Simulation summary

rhombohedral Ga4Sn (space group R-3m, rhombohedral) by G0W0@r²SCAN → lifetime of electrons at 2 eV by G0W0 11.0 fs, inelastic mean free path of electrons at 2 eV by G0W0 16.5 nm, inelastic mean free path of electrons at 5 eV by G0W0 3.5 nm, lifetime of holes at 2 eV by G0W0 10.8 fs, inelastic mean free path of holes at 2 eV by G0W0 13.6 nm
rhombohedral Hf2Te3 (space group R-3, rhombohedral), start: r²SCAN by G0W0@r²SCAN → lifetime of electrons at 2 eV by G0W0 3.1 fs, inelastic mean free path of electrons at 2 eV by G0W0 0.6 nm, lifetime of holes at 2 eV by G0W0 9.9 fs, inelastic mean free path of holes at 2 eV by G0W0 4.0 nm, inelastic mean free path of electrons at 5 eV by G0W0 0.7 nm